DFT results

compound & symmetry & system & method & remark & result \\
\hline
ordered Ta0.375Nb0.625 & P4/mmm & - & GGA-PBEsol & - & bulk modulus 191 GPa \\
lithium tantalate (LiTaO3) & Cmcm & - & r²SCAN & - & occupation n_5d per Ta atom 2.3; VBM-referenced center of mass of the occupied Ta 5d partial DOS -3.70 eV; occupation n_2p per O atom 5.0; VBM-referenced center of mass of the occupied O 2p partial DOS -2.24 eV \\
TiCuSn & P63/mmc & - & r²SCAN & - & magnetic moment per atom 0.00 μB/atom \\
CoPt5 & C2/m & at 16 gigapascals & HSE & - & D(E) averaged from about 0.2 eV below to about 0.2 eV above EF 0.564 states/eV per atom; electron spin polarization in an energy window around EF -5.53 %; maximum spin magnetic moment on a single atom 2.443 Bohr magnetons \\
Bi12MnO20 & C2 & - & r2SCAN+U & - & elastic modulus c44 25.4 GPa; elastic modulus c55 43.9 GPa; elastic modulus c66 24.5 GPa; elastic modulus c15 0.7 GPa; elastic modulus c25 -4.0 GPa; elastic modulus c35 0.6 GPa \\
RbMgScBr6 & P-31c & - & r2SCAN+rVV10 & - & upper limit of the phonon spectrum 321 1/cm; highest zone-centre LO frequency 321 1/cm; first moment of the normalized phonon density of states 122 1/cm; θD (from mean phonon frequency) 233 K; maximum phonon gap 22 1/cm; zero-point vibrational energy (ZPVE) 22.6 meV atom⁻¹ \\
α-zinc pyrovanadate & C2/c & -1.5% uniaxial deformation along [001], cell otherwise fixed & r²SCAN & without LO-TO splitting & maximum zone-center phonon frequency (no LO-TO splitting) 984 1/cm \\
LaPtH5 & C2/c & - & r²SCAN & - & Re(ε) at 633 nm 5.8; ε″(633 nm) 4.7 \\